{"compound": "DyIr3B2", "space_group": "P6/mmm", "method": "r²SCAN", "orbital-resolved DOS at EF for Dy 5d (eV⁻¹ per Dy atom)": 0.17, "orbital-resolved DOS at EF for Ir 5d (eV⁻¹ per Ir atom)": 0.34, "orbital-resolved DOS at EF for B 2p (eV⁻¹ per B atom)": 0.13}